Computed values

- magnesium monoxide (MgO), nearest-neighbor Al(Mg)–Ga(Mg) pair: HSE06 hybrid DFT total spin moment for q = +2 0 Bohr magnetons, total spin moment for q = 0 0 Bohr magnetons
- diamond-cubic Ge (space group Fd-3m), S on Ge's site next to interstitial O: HSE06 hybrid DFT total spin moment for q = +2 0 Bohr magnetons, total spin moment for q = +1 1 Bohr magnetons, total spin moment for q = 0 0 Bohr magnetons
- zinc telluride (ZnTe), point defect Cl(Te): HSE06 hybrid DFT total spin moment for q = +1 0 Bohr magnetons
- rutile tin(IV) oxide (space group P42/mnm), nearest-neighbor Sb(Sn)–Va(Sn) pair: HSE06 hybrid DFT (remark: Sb_Sn–v_Sn(+1) can rearrange into a lower defect; the host may rearrange around Sb_Sn–v_Sn(+1); Sb_Sn–v_Sn can rearrange into a lower defect; another spin is within 0.1 eV) total spin moment for q = +1 0 Bohr magnetons
- CaF2 (space group Fm-3m), interstitial F next to interstitial H: HSE06 hybrid DFT total spin moment for q = +1 1 Bohr magnetons, total spin moment for q = 0 0 Bohr magnetons, total spin moment for q = -2 0 Bohr magnetons
- zinc monoxide (ZnO), nearest-neighbor F(O)–Va(Zn) pair: HSE06 hybrid DFT total spin moment for q = +1 2 Bohr magnetons, total spin moment for q = 0 1 Bohr magnetons, total spin moment for q = -1 0 Bohr magnetons
- indium gallium zinc oxide (InGaZnO4) (space group P2/m), nearest-neighbor Al(Ga)–F(i) pair, ordered alloy: HSE06 hybrid DFT (remark: Al_Ga–F_i can rearrange into a lower defect) total spin moment for q = +2 3 Bohr magnetons, total spin moment for q = 0 1 Bohr magnetons, total spin moment for q = -1 0 Bohr magnetons
- monoclinic zirconium(IV) oxide, nearest-neighbor La(Zr)–Si(Zr) pair: HSE06 hybrid DFT (remark: the host may rearrange around La_Zr–Si_Zr(+1)) total spin moment for q = +1 2 Bohr magnetons
- gallium mononitride (GaN), nearest-neighbor Mn(Ga)–Sn(Ga) pair: HSE06 hybrid DFT total spin moment for q = +2 3 Bohr magnetons, total spin moment for q = +1 4 Bohr magnetons, total spin moment for q = 0 5 Bohr magnetons
- beta-gallium sesquioxide (space group C2/m), nearest-neighbor Ca(Ga)–Va(O) pair: HSE06 hybrid DFT total spin moment for q = +3 2 Bohr magnetons, total spin moment for q = +2 1 Bohr magnetons, total spin moment for q = +1 0 Bohr magnetons, total spin moment for q = -1 0 Bohr magnetons
- hafnium zirconate (HfZrO4) (space group Pc), nearest-neighbor Va(O)–Va(O) pair, ordered alloy: HSE06 hybrid DFT total spin moment for q = +4 0 Bohr magnetons, total spin moment for q = +2 0 Bohr magnetons, total spin moment for q = +1 1 Bohr magnetons, total spin moment for q = 0 0 Bohr magnetons, total spin moment for q = -2 0 Bohr magnetons, total spin moment for q = -4 0 Bohr magnetons
- hafnon (hafnium(IV) silicate), nearest-neighbor P(Si)–Va(Si) pair: HSE06 hybrid DFT (remark: P_Si–v_Si can rearrange into a lower defect) total spin moment for q = 0 1 Bohr magnetons
- α-aluminum(III) oxide (space group R-3c), nearest-neighbor Si(Al)–Va(Al) pair: HSE06 hybrid DFT (remark: Si_Al–v_Al(+2) can rearrange into a lower defect; the host may rearrange around Si_Al–v_Al(+2); Si_Al–v_Al can rearrange into a lower defect) total spin moment for q = +2 2 Bohr magnetons